| Compound | Space group | Case | Theory | Magnetic moment [μB/atom] |
|---|---|---|---|---|
| manganese scandium titanium oxide (Mn5Sc3Ti4O16) | P1 | - | r2SCAN+U | 0.43 |
| FeRuZn6 | Cmcm | - | DFT-r2SCAN | 0.00 |
| CrPt2Ga | P4/mmm | - | MS2 | 0.00 |
| manganese tungsten oxide (Mn2WO5) | C2/c | - | r2SCAN+U | 0.00 |
| intermetallic Fe4Co3 | R-3m | (10-11) surface plane, 10.1 Å film | BEEF-vdW | 2.32 |
| intermetallic Ba3AgSn3 | C2/m | - | r2SCAN+rVV10 | 0.00 |
| titanium aluminum oxide (TiAlO3) | R-3 | +1% biaxial strain in the (0001) plane | GAM | 0.20 |
| LaTcO4Cl | C2/m | - | DFT-r2SCAN | 0.00 |
| VTi4S6Se4 | P3m1 | on the lattice of VSn4S6Se4 | HISS | 0.07 |
| intermetallic Ni2VGa | I4/mmm | - | DFT-r2SCAN | 0.00 |
| K2BaAm2O7 | I4/mmm | - | DFT-r2SCAN | 0.00 |
| KNiAl2(PO4)3·2H2O | C2/c | - | r2SCAN+U | 0.08 |
| BaCu(SeO4)2 | P-1 | - | r2SCAN+U | 0.08 |
| cesium sodium manganese hydride (Cs2NaMnH6) | P-3m1 | +3% biaxial strain in the (0001) plane | DFT-PBEsol | 0.20 |
| Cr2Am(P2O7)2 | P-1 | - | r2SCAN+U | 0.00 |
| Co2RuSb4 | P21/c | - | r2SCAN+rVV10 | 0.01 |